First-principles data

With r²SCAN+rVV10, we obtain for the Pb(111)/Li2CO3(001) (zabuyelite type) interface (remark: this method failed a lab check: a work of adhesion's change between two substrates) a work of separation of 0.29 J/m², a work of adhesion (at most twice the metal's surface energy) of 0.29 J/m² and a contact angle of 113 degrees.
With r2SCAN, we obtain for Nb3S4 (P6_3/m) (at 300 K) a median speed (heat carriers along the best direction) of 2.2 km/s and a median lifetime (heat carriers along the best direction) of 13 ps.
Calculations on P on the Si site (P_Si) in non-crystalline O66.67Si33.33 with HSE06 (remark: this method missed its lab check; a learned potential made the glass; HSE06 spreads holes too much in silica; often inside a band) yield a standard deviation over sites of the vertical level above valence band (charge 0 to -1) of 0.19 eV.
Calculations on Mn7O48P12Sb (P1) with r²SCAN+U yield a states at the Fermi level per eV per atom of its element (Mn 3d) of 0.090, a states at the Fermi level per eV per atom of its element (Sb 5s) of 0.002, a states at the Fermi level per eV per atom of its element (Sb 5p) of 0.003, a states at the Fermi level per eV per atom of its element (P 3p) of 0.004 and a states at the Fermi level per eV per atom of its element (O 2p) of 0.41.
With r²SCAN+rVV10, we obtain for CsGdS2 (P6_3/mmc) (at 600 K) a median free path (heat carriers) of 12 nm, a median speed (heat carriers) of 2.0 km/s and a median lifetime (heat carriers) of 6.2 ps.
Calculations on Ge4P3 (R-3m) with r²SCAN+rVV10 yield a shear modulus of 43.5 GPa, a Young's modulus of 108 GPa, a Poisson ratio of 0.24, a density of 5.07 g/cm³, a hydrostatic bulk modulus of 68.4 GPa and a universal anisotropy index of 0.52.
Calculations on GaSiY2 (Amm2) with r2SCAN yield an elastic constant (C11) of 173 GPa, an elastic constant (C12) of 51.3 GPa, an elastic constant (C13) of 28.9 GPa, an elastic constant (C22) of 142 GPa, an elastic constant (C23) of 45.8 GPa and an elastic constant (C33) of 176 GPa.
With r2SCAN, we obtain for Bi4Sc7Zr (I-42m) (on the lattice of ZrSc7Sb4) a calculated band gap of 0.00 eV.
With r2SCAN, we obtain for Am2(CN2)Cl2 (C2/m) a volume of 20.4 Å³/atom.
Calculations on Hf4MgPd15 (P4/mmm) with r2SCAN yield an electrons per atom (filled shells, Hf 5d) of 2.7, a band centre from the Fermi level (filled shells, Hf 5d) of -3.33 eV, an electrons per atom (filled shells, Pd 4d) of 9.3 and a band centre from the Fermi level (filled shells, Pd 4d) of -3.13 eV.
With r2SCAN, we obtain for Au3GaPd12 (P4/mmm) an electrons per atom (filled shells, Pd 4d) of 9.3, a band centre from the Fermi level (filled shells, Pd 4d) of -2.40 eV, an electrons per atom (filled shells, Au 5d) of 9.7, a band centre from the Fermi level (filled shells, Au 5d) of -4.02 eV, an electrons per atom (filled shells, Ga 4s) of 1.2 and a band centre from the Fermi level (filled shells, Ga 4s) of -6.96 eV.
With r2SCAN, we obtain for SSc2Si (Cmcm) a density of states within about 0.4 eV of the Fermi level of 0.483 states/eV per atom.